First-principles data

| Crystal | Method | Remark | Vibrational entropy at 300 K [k_B per atom] | Zero-point energy [meV/atom] |
|---|---|---|---|---|
| amorphous Sb₅₇S₄₃ (at.%) | r²SCAN+rVV10 | a learned potential made the glass | 4.85 | 27.7 |
| amorphous HfO₂–La₂O₃–Y₂O₃–SiO₂ (65.4 mol% HfO₂, 11.7 mol% La₂O₃, 11.7 mol% Y₂O₃, 11.1 mol% SiO₂) | r²SCAN+rVV10 | a learned potential made the glass | 2.55 | 66.0 |